{"compound": "CaFe2O4-type SrY2O4", "method": "DFT-r2SCAN", "specific heat (300 K) [J g⁻¹ K⁻¹]": 0.451}